Simulation summary

Au3BaGe (P4mm) by DFT (r2SCAN) → unit cell volume 117.8 Å³, number of formula units Z 1
Sn3Ge3Se2Te4 (Cm) by r²SCAN+rVV10 → unit cell volume 676.7 Å³, number of formula units Z 2
WIrO4 (I41md) by CHGNet 0.3.0 (machine-learned potential) → unit cell volume 277.5 Å³, number of atoms in the cell 24, volume per atom 11.56 Å³
SnGe3Se4 (Pmmm) by DFT (r2SCAN) → unit-cell volume 187.6 Å³, number of formula units Z 1, volume per atom 23.46 Å³
Ge2VO6 (C2/c) by r²SCAN+U → volume of the unit cell 453.2 Å³, number of formula units Z 4
SnPbSeTe (P3m1) by r²SCAN+rVV10 → unit cell volume (8 atoms) 296.3 Å³, volume per atom 37.04 Å³
BaSiF6 (R-3) by optPBE-vdW → unit cell volume (hexagonal axes) 337.8 Å³, number of formula units Z 3, volume per atom 14.08 Å³
PdLaSi (I41md) by OFR2 → volume of the conventional unit cell (12 atoms) 262.5 Å³, volume per atom 21.88 Å³
GaAgSeTe (P3m1) by PET-OMAD-S (machine-learned potential) → unit cell volume 88.25 Å³, number of atoms in the cell 4
ordered In0.25Ga0.5Al0.25As (R3m) by MACE-MPA-0 (machine-learned potential) → volume of the conventional unit cell (hexagonal axes) 1201 Å³, number of atoms in the cell 48
InLu3S6 (Cmc21) by r²SCAN+rVV10 → conventional cell volume (40 atoms) 889.2 Å³
FeMnTa2 (Fm-3m) by DFT (r2SCAN) → conventional cell volume 228.0 Å³, number of formula units Z 4, volume per atom 14.25 Å³